rhombohedral Ba2BiTaO6
functional: DFT-r2SCAN
remark: doubtful
harmonic average of the effective mass of holes over crystal directions: 0.411 m0

VInSbF6 [P3]
functional: DFT (LDA)
calculated band gap: 0.7 eV

anosovite-type Ta3N5, N(1s) photoemission peak, reference: TiN, in space group 225
functional: DFT-r2SCAN
VBM-referenced binding energy (BE): 395.11 eV
core-level shift: -2.06 eV
ΔBE (initial-state contribution): -2.54 eV
core-level shift due to final-state effects: 0.48 eV

arsenolite (As4O6) [Fd-3m]
functional: HSE06 with spin-orbit coupling where it matters, over all directions
average electron effective mass: 1.76 m0

intermetallic SrIrInGa [R3m]
functional: DFT-r2SCAN
absorption cross section per particle volume (C_abs/V) for a small sphere immersed in water, 400 to 700 nm: 26 μm²/μm³
absorption cross section per particle volume (C_abs/V) for a small sphere immersed in water, 700 to 1350 nm: 5.6 μm²/μm³

Lu3CuO6 (lutetium copper oxide) [P-1]
functional: DFT-HSE06
remark: without LO-TO splitting
ω_max(Γ): 656 cm-1

AgSbF4 [I41md]
functional: DFT-r2SCAN
first-neighbor distance r(Sb–F): 1.97 Å
first-neighbor distance r(Ag–F): 2.39 Å

Pu3GeC [P63/mmc]
functional: DFT-r2SCAN
mean interband ε″ (800–2500 nm): 24

intermetallic ScRh2Ga [Fm-3m]
functional: DFT-r2SCAN
G: 90.0 GPa
Young's modulus E: 232 GPa
Poisson's ratio (μ): 0.29
ρ: 9.00 g/cm^3
bulk modulus of elasticity: 182 GPa
universal elastic anisotropy (AU): 0.00

intermetallic Ca5Pd2Ga [I4/mcm]
functional: DFT-r2SCAN
optical reflectivity R at 450 nm: 59 %
optical reflectivity R at 550 nm: 58 %
optical reflectivity R at 633 nm: 64 %
optical reflectivity R at 650 nm: 64 %

amorphous In2O3–SiO2 (58.7 mol% In2O3, 41.3 mol% SiO2)
functional: r2SCAN with HSE06's shift
remark: a learned potential made the glass
refractive index n at λ = 633 nm: 1.946

NiTa2S6 (nickel tantalum sulfide), neutral Ta vacancy defect (VTa) in a sheet, relative to the pure elements, supercell of 27 atoms
functional: DFT-PBEsol
ΔEf: 6.3 eV

Cu3Ta7O19 (copper tantalum oxide) [C2], (100) surface plane
functional: r2SCAN+U
surface energy per unit area: 0.7 J m⁻²

Y2Ru2O7 (yttrium ruthenium oxide) [Fd-3m], O(1s) photoemission peak
functional: DFT-HSE06
VBM-referenced binding energy (BE): 527.77 eV

ErSnGe (erbium tin germanide) [Cmcm]
functional: DFT-r2SCAN
mean atomic volume: 23 A^3/atom

2H-AgGaO2 [P63/mmc], holes
functional: HSE06 + SOC
peak thermoelectric power factor per relaxation time at room temperature: 48 ×10¹⁰ W/(m K² s)
peak thermoelectric power factor per relaxation time at 600 K: 89 ×10¹⁰ W/(m K² s)
peak thermoelectric power factor per relaxation time at 900 K: 110 ×10¹⁰ W/(m K² s)

SrLa2 [P-3m1]
functional: SevenNet-0 (machine-learned potential)
Voigt–Reuss–Hill shear modulus: 4.95 GPa
Young's modulus E in the Hill approximation: 13.78 GPa
C11: 28.30 GPa
C12: 17.44 GPa
C13: 16.02 GPa
C33: 36.45 GPa

ScRhGe (scandium rhodium germanide) [P4/nmm]
functional: DFT-r2SCAN
λ at the reflectance dip: 720 nm
minimum reflectance of the dip: 40 %

Pa6BCl15 [Im-3m]
functional: r2SCAN+rVV10
unsigned on-site spin magnetic moment (Pa, w/ SOC): 0.75 Bohr magnetons

intermetallic SrPdAgZn [R3m]
functional: DFT-r2SCAN
absolute value of the nuclear quadrupole coupling constant of palladium: 105 MHz
frequency of the uppermost Pd NQR line: 31.4 MHz
Ag-site Vzz: 10.4 ×10²¹ V/m²
EFG asymmetry (Ag): 0.00
Zn-site Vzz: 7.03 ×10²¹ V/m²
EFG asymmetry (Zn): 0.00

C10H8CdClN3O2 [P-1]
functional: r2SCAN+rVV10
2p orbital population per N atom (occupied states): 3.3
band center ε_2p − E_VBM of occupied N states: -4.72 eV
1s orbital population per H atom (occupied states): 0.7
band center ε_1s − E_VBM of occupied H states: -5.99 eV
3p orbital population per Cl atom (occupied states): 5.7
band center ε_3p − E_VBM of occupied Cl states: -1.81 eV

BaBi2F8 (barium bismuth fluoride) [C2/m], negative charge carriers (e⁻)
functional: r2SCAN + SOC
peak thermoelectric power factor per relaxation time at room temperature: 12 ×10¹⁰ W/(m K² s)
peak thermoelectric power factor per relaxation time at 600 K: 19 ×10¹⁰ W/(m K² s)
peak thermoelectric power factor per relaxation time at 900 K: 22 ×10¹⁰ W/(m K² s)

MgSnO2 (magnesium tin oxide) [I4mm], +1% (100) biaxial strain
functional: DFT (LDA)
lowest zone-centre optic mode frequency (negative when imaginary): 221.0 cm-1

orthorhombic CaZrO3, Al substituting for Zr (AlZr), at the chemical potential limit most favorable to the defect
functional: r2SCAN with HSE06 band edges
remark: further charges may be stable
formation energy at the VBM for charge state +3: -1.20 eV
formation energy at the VBM for charge state +2: -0.08 eV
formation energy at the VBM for charge state +1: 0.89 eV
formation energy at the VBM for charge state 0: 1.86 eV
formation energy at the VBM for charge state -1: 3.10 eV

Cs2NaTlI4 (cesium sodium thallium iodide) [P2/m]
functional: r2SCAN+rVV10
energy spacing of the two uppermost valence bands: 0.57 eV

Sr2InSnN (strontium indium tin nitride) [P21/m]
functional: DFT-HSE06
calculated band gap: 0.2 eV

amorphous O45.45Hf18.18Si18.18N18.18, Y substituting for Hf (YHf), site-averaged, EF at VBM, referenced to hcp Y and hcp Hf
functional: DFT-r2SCAN
remark: the same calculation in HSE06 failed its lab check in oxides; a learned potential made the glass
formation energy in charge state 0: 1.30 eV
formation energy in charge state -1: 1.57 eV

LiTiF5 [C2/c], interstitial Li
functional: r2SCAN with HSE06 band edges
remark: further charges may be stable; Its formation energy is below zero at every Fermi level, so either the crystal takes up this defect in bulk, or a competing phase that would limit it isn't listed
ε(+1/0) − Ev: 4.42 eV
Ec − ε(+1/0): 1.96 eV

CsAgMgTe2 (cesium silver magnesium telluride) [I-4m2]
functional: r2SCAN+rVV10
in-plane electron effective mass m*ab: 0.22 m0
electron effective mass along the c axis: 0.20 m0

Zr2CoAs2 (zirconium cobalt arsenide) [P63/mmc]
functional: DFT-r2SCAN
first-neighbor distance r(Co–As): 2.30 Å
first-neighbor distance r(Zr–As): 2.73 Å

Sr3Co2O6 (strontium cobalt oxide) [Ccce]
functional: r2SCAN+U
B0: 110 GPa

AgAl4 [I4/mmm]
functional: PET-OMat-S (machine-learned potential)
remark: without LO-TO splitting
ω_max(Γ): 299 cm-1